We ran r²SCAN+rVV10 on a-Si–H (57 at.% Si and 43 at.% H, 1.769 g/cm3) (remark: a learned potential made the glass) and found that its Young's modulus (Y) is 46.652 GPa, its mean coordination number is 3.988, its mean bond distance is 2.343 Å, its formation energy per atom (E$_{form}$) is 0.156 eV atom⁻¹ and its pressure P is 0.817 GPa.